Simulation summary

## WP (P$\bar{6}$m2)
PBEsol results
mean linear expansion coefficient α at 300 K: 5.042 ×10⁻⁶ K⁻¹
macroscopic Grüneisen parameter at 300 K: 1.534
heat capacity at constant pressure (300 K): 43.44 J/(mol K)
entropy S at T = 298.15 K: 48.00 J/(mol K)

## MgYCu2 (P63/mmc)
PET-OMAD-S (machine-learned potential) results
lowest zone-center optical phonon frequency (negative if imaginary): 81.16 1/cm
mean linear expansion coefficient α at 300 K: 15.97 ×10⁻⁶ K⁻¹
macroscopic Grüneisen parameter at 300 K: 1.623
heat capacity at constant pressure (300 K): 97.20 J/(mol K)
entropy S at T = 298.15 K: 143.64 J/(mol K)

## Zr$_2$NiCu$_3$Al$_2$ (P3m1)
r2SCAN results
energy above hull (E$_{hull}$): 14 meV atom⁻¹
cohesive energy of the solid: 4.82 eV/atom
density of states at the Fermi energy: 0.35 per eV per atom
bare Sommerfeld coefficient: 6.64 mJ/(mol K²)
crystal density: 6.69 g/cc

## SrFe$_3$(PO$_4$)$_3$ (Imma)
r2SCAN+U results
vib. entropy (50 K): 17 J/(mol K)
vib. entropy (100 K): 74 J/(mol K)
vib. entropy (200 K): 207 J/(mol K)
vib. entropy (298 K): 321 J/(mol K)
vib. entropy (600 K): 580 J/(mol K)
vib. entropy (1000 K): 802 J/(mol K)

## Mg2InAl (R-3m)
r2SCAN results
energy above hull (E$_{hull}$): 94 meV atom⁻¹
cohesive energy of the solid: 2.36 eV/atom
density of states at the Fermi energy: 0.37 per eV per atom
bare Sommerfeld coefficient: 3.48 mJ/(mol K²)
crystal density: 3.70 g/cc

## Sc$_3$AlC$_4$ (Immm)
r2SCAN, harmonic, at constant volume results
constant-volume heat capacity at 298 K (r2SCAN, harmonic approximation): 143.2 J/(mol K)

## amorphous B$_{74}$N$_{26}$ (mass density 3.061 g cm⁻³)
r2SCAN+rVV10 results
remark: a learned potential made the glass; the glass is under strong stress
phonon entropy at 300 K: 0.654 k_B per atom
ZPVE: 141 meV atom⁻¹

## Rb$_2$Na$_4$Co$_2$O$_5$ (P4$_2$/mnm)
r2SCAN+U results
vib. entropy (50 K): 52 J/(mol K)
vib. entropy (100 K): 140 J/(mol K)
vib. entropy (200 K): 291 J/(mol K)
vib. entropy (298 K): 399 J/(mol K)
vib. entropy (600 K): 610 J/(mol K)
vib. entropy (1000 K): 771 J/(mol K)

## ordered RhSn$_{0.5}$Si$_{0.5}$ (Pmmn)
r2SCAN results
energy above hull (E$_{hull}$): 0.0 meV atom⁻¹
cohesive energy of the solid: 5.40 eV/atom
density of states at the Fermi energy: 0.29 per eV per atom
bare Sommerfeld coefficient: 1.34 mJ/(mol K²)
crystal density: 8.90 g/cc
ΔE$_f$ with SOC: -0.697 eV/atom

## V4Pd (Fmmm)
PBEsol+DMFT results
Sommerfeld coefficient γ: 18.340 mJ/(mol K²)

## Sc$_9$Mo$_8$Re$_3$Ge$_4$Si$_{12}$ (Pm), element: Ge
a learned potential, harmonic, on a structure that the potential relaxed and DFT didn't results
ω$_{upper}$/ω$_{lower}$ of the lowest phonon gap (MLIP, 1 if none): 1.03
zero-point energy from a machine-learned potential: 46.7 meV atom⁻¹
harmonic lattice entropy at 298 K from ML force field phonons: 864 J/(mol K)
average vibrational frequency of Ge from a machine-learning potential: 216 1/cm
one-dimensional root-mean-square displacement of germanium at 298 K (MLIP): 0.060 angstrom

## CoNi$_3$Se$_4$ (P$\bar{4}$3m), -0.5% biaxial strain in the (110) plane
PBEsol+DMFT results
Sommerfeld coefficient γ: 29.952 mJ/(mol K²)